With r2SCAN+rVV10, we obtain for the iron palladium aluminum boride Fe2PdAl2B2 [Cmmm] (remark: other calculations of this phase find no net moment) a total spin moment of 3.07 μB per formula unit.
Calculations on the calcium manganese bismuth oxide Ca2MnBiO6 [C2/m] with HSE06 (remark: other calculations of this phase find no net moment) yield a total spin moment per formula unit of 3.57 μB.
With r2SCAN, we obtain for KSnO2F [Pmma] a total moment μ_tot of 0.00 μB per formula unit.
With PBE+D3(BJ), we obtain for the tantalum tungsten rhenium selenide TaW2ReSe8 [Pmm2] a net moment per formula unit of 0.21 μB.
With r2SCAN, we obtain for Fe4Ni3 [I4/mmm] a magnetic moment of 13.25 μB/formula unit.
Calculations on the scandium nickel silicide Sc3Ni6Si2 [Im-3m] with r2SCAN yield a net magnetic moment of 0.00 μB/formula unit.
With PBEsol, we obtain for the palladium selenide Pd7Se2 [P21/c] a magnetic moment of 0.00 μB per formula unit.
Calculations on the barium gold vanadium telluride BaAuVTe3 [P21/m] with r2SCAN+rVV10 yield a total moment μ_tot of 2.22 μB per formula unit.
Calculations on Na4LiCe3Se8 [R-3m] with r2SCAN+rVV10 yield a magnetic moment per formula unit of 1.00 μB.
Calculations on ReZn15Sn16Sb16P16 [P1] with r2SCAN+rVV10 (remark: the magnetic order is undecided) yield a total magnetic moment per formula unit of 0.31 μB.
Calculations on AgBiO3 [Cmmm] with r2SCAN yield a net magnetic moment of 0.00 μB/formula unit.
Calculations on NaYZnSe3 [R3m] with r2SCAN+rVV10 yield a magnetic moment of 0.00 μB/formula unit.
With r2SCAN, we obtain for LuB3O6 [R3c] a magnetic moment of 0.00 μB per formula unit.
With r2SCAN+rVV10, we obtain for Rb2K2PdH4 [I4/mmm] a total spin moment per formula unit of 0.00 μB.
Calculations on the manganese zinc carbide Mn3ZnC [Pm-3m] with PBEsol yield a total magnetic moment of 5.79 μB per formula unit.
With r2SCAN, we obtain for the titanium iridium oxide TiIr2O6 [Cmmm] (remark: the magnetic order is undecided) a total spin moment per formula unit of 0.48 μB.
With rev-vdW-DF2, we obtain for the hafnium tantalum nitride HfTa2N [Immm] a net moment per formula unit of 0.00 μB.
With r2SCAN+rVV10, we obtain for the rubidium indium tin bromide RbInSn2Br6 [Pmc21] a total magnetic moment of 0.00 μB/formula unit.
With r2SCAN, we obtain for the Sr-Ag-Pb compound SrAgPb [P63/mmc] a total spin moment of 0.00 μB/formula unit.
With r2SCAN+U, we obtain for Sr2NiV11O22 [Pm] a magnetic moment of 7.00 μB/formula unit.
With r2SCAN, we obtain for the platinum copper beryllium germanide Pt3Cu4Be16Ge [P-43m] a net moment per formula unit of 0.00 μB.
With r2SCAN, we obtain for MgPtO3 [R3c] a net moment per formula unit of 0.00 μB.
With r2SCAN, we obtain for the V-Pd-Au compound VPd3Au2 [Cmmm] (remark: not the ground state) a net moment of 2.09 μB/formula unit.
With r2SCAN, we obtain for Mn4Co8Sn3Sb [Pm-3m] a total magnetic moment per formula unit of 21.25 μB.
With HSE06, we obtain for Fe3Pt2Ni [C2/m] a magnetic moment of 11.03 μB/formula unit.
With PBEsol, we obtain for MgZr2N3 [C2/m] a total magnetic moment of 0.00 μB per formula unit.
Calculations on the strontium rhodium tin antimonide SrRh2SnSb [P4/nmm] with r2SCAN yield a magnetic moment of 0.00 μB/formula unit.
Calculations on Ac5C2Br9 [P-1] with r2SCAN yield a total magnetic moment of 0.00 μB per formula unit.
With RPBE+U, we obtain for SrCu2B2O6 [I4/mcm] (remark: not the ground state; doubtful) a magnetic moment of 2.00 μB/formula unit.
With RPBE, we obtain for RbOs2O6 beta-pyrochlore a net magnetic moment of 0.00 μB per formula unit.
With rVV10, we obtain for the plutonium boride PuB6 [P4/mmm] a total spin moment per formula unit of 0.00 μB.
Calculations on Lu2AsO2 [Ibam] with r2SCAN yield a magnetic moment per formula unit of 0.00 μB.